crystal; symmetry; case; theory; remark; result
ZnYPO; R-3m; -; r2SCAN; -; average volume per atom 16.4 Å3/atom
GaHgAsCl2; Fddd; wavelength: 355, thickness: 2000, diameter: 80, bias: 5, gap: HSE06, bands: semilocal; HSE06, with r²SCAN's spin-orbit correction; -; computed photodiode band gap 2.85 eV
YTc2; P63/mmc; -; r2SCAN; -; density of states at the Fermi level 1.14 per eV per atom
langasite-type lanthanum gallogermanate; -; -; r2SCAN; -; formation enthalpy -2.64 eV per atom
Ga2Ca3Si; Pnma; -; r2SCAN; -; formation enthalpy -0.50 eV per atom
(100) TlSe-type thallium indium ditelluride surface; -; -; r²SCAN+rVV10; -; surface energy 0.31 J/m^2
YScIrO6; P-31c; -; r2SCAN; -; "rate of change of the band gap with pressure -5.4 meV/GPa; computed V(dE_g/dV) 0.79 eV; computed rate of change of the minimum vertical gap with the natural logarithm of volume 0.97 eV; normalized volume derivative of the magnetic moment, (V/M)(dM/dV) 0.13; hydrostatic bulk modulus 148 GPa"
In2Ga7; P-31m; -; r2SCAN; -; "minimum Ga–Ga interatomic distance 2.63 Å; shortest In–Ga distance 2.88 Å"
Ag7Mo; I4/mmm; -; MACE-MPA-0 (machine-learned potential); not the ground state; ΘD (elastic) 223.3 K
ZrSeS; P3m1; -; r²SCAN+D4; -; average volume per atom 24.6 Å3/atom
Sn2TeSe6; C2/m; holes; HSE06 + SOC; -; "Seebeck coefficient α for a doping density of 1e+18/cm³ at 900 K -9 μV/K; Seebeck coefficient α for a doping density of 1e+19/cm³ at 900 K 332 μV/K; Seebeck coefficient α for a doping density of 1e+20/cm³ at 900 K 257 μV/K; Seebeck coefficient α for a doping density of 1e+21/cm³ at 900 K 83 μV/K"
delafossite PtCoO2 (11-20)/rutile-type CoF2 (100); -; -; r²SCAN+rVV10 with HSE06 band edges; this method failed a lab check: a barrier's change between two metals on one substrate; "n-SBH 3.21 eV; p-SBH 1.76 eV"
BiSbAlS4Br; Cm; under biaxial strain of -2.4% in the (001) plane; r²SCAN+D3(BJ); -; "unit-cell edge length a 11.76 Å; b-axis length 3.637 Å; unit-cell parameter c 9.630 Å; crystallographic density Dx 5.102 g cm⁻³; average nearest-neighbour interatomic distance 2.537 Å; minimum first-shell distance around Al 2.395 Å"
NpGaAcO6; P312; -; r²SCAN+U; -; magnetization 0.087 T
WO2F; Pc; -; r²SCAN+U; -; "effective mass of holes at 2° to the a-axis 1.3 m_0; effective mass of holes in the b direction 1.4 m_0; valence-band hole effective mass at an angle of 2° to the reciprocal axis c* 6.9 m_0"
Bi2O2Se; I4/mmm; +0.5% uniaxial strain along [001]; r2SCAN; without LO-TO splitting; highest-frequency Γ mode without LO–TO splitting 434 cm^-1
C5H10N2Se2; C2/c; -; rVV10; -; average volume per atom 9.8 Å3/atom
RuLaSr2O6; P-1; -; SevenNet-l3i5+D3(BJ) (machine-learned potential); not the ground state; softest optical mode frequency at q = 0 (negative if unstable) 75.69 cm^-1
BaB2S4; Cc; conduction electrons; HSE06 + SOC; -; "Seebeck coefficient α for a doping density of 1e+18/cm³ at 600 K -645 μV/K; Seebeck coefficient α for a doping density of 1e+19/cm³ at 600 K -447 μV/K; Seebeck coefficient α for a doping density of 1e+20/cm³ at 600 K -250 μV/K; Seebeck coefficient α for a doping density of 1e+21/cm³ at 600 K -71 μV/K"
ordered Cd0.2Zn0.8Te0.8Se0.2; Imm2; Cd 3d level, reference: cadmium, in space group 194; r2SCAN; -; "binding energy relative to the valence band maximum 404.77 eV; core-level ΔEb -0.43 eV; initial-state contribution to the core-level shift -1.30 eV; final-state relaxation component of ΔBE 0.87 eV"
Li2PuF6; P-31m; -; r2SCAN; -; formation enthalpy -3.58 eV per atom
Cs18Br19; P2/m; -; HSE06; -; computed lowest direct bandgap 3.26 eV
PdH; Fm-3m; -; revPBE; -; formation enthalpy 0.01 eV per atom
Au3Cu5Co2Fe2; Cm; -; r2SCAN; -; average volume per atom 13.2 Å3/atom
Nb2TaO6; P2_1/c; -; r2SCAN; -; total magnetic moment per atom 0.00 μ_B/atom
C11H11NO5Zn; P-1; -; r²SCAN+rVV10; -; m*h (∥ [101]) 4.3 m_0
PtFeLa2Si4; Amm2; -; r2SCAN; -; normalized volume derivative of the magnetic moment, (V/M)(dM/dV) 1.14
4H-silicon carbide; P6_3mc; Al at the Si position next to a C antisite on the Si site; HSE06; -; "association energy (energy cost of separating the pair) for p-type limit, EF = Ev 0.23 eV; association energy (energy cost of separating the pair) for EF = Ev + Eg/2 0.00 eV; association energy (energy cost of separating the pair) for n-type limit, EF = Ec 0.00 eV; association energy (energy cost of separating the pair) for neutral pair from neutral constituents 0.23 eV"
ScY3Sr3S8; R-3m; -; r2SCAN; -; "unscreened plasma frequency 3.15 eV; root-mean-square Fermi velocity 5.92 ×10⁵ m/s; ρλ 29.7 ×10⁻¹⁶ Ω m²; smallest intraband plasma frequency 2.96 eV; largest principal plasma frequency 3.24 eV; resistivity scaling figure of merit ρλ for the best axis 28.9 ×10⁻¹⁶ Ω m²"
GeSiS4; I-4; -; r2SCAN; -; "Ge phonon band center 206 cm^-1; Si phonon band center 390 cm^-1; S phonon band center 257 cm^-1"
ZrNi on c-BN (110); -; -; r²SCAN with HSE06 band edges; this method failed its lab check; "n-SBH 3.08 eV; p-SBH 2.70 eV"
AlCuCo; F-43m; -; PBEsol+DMFT; -; "highest long-lived on-site d-electron moment in the paramagnetic (PM) phase 0.475 Bohr magnetons; largest equal-time local magnetic moment of any d shell 1.486 Bohr magnetons; mass enhancement m*/m 1.647"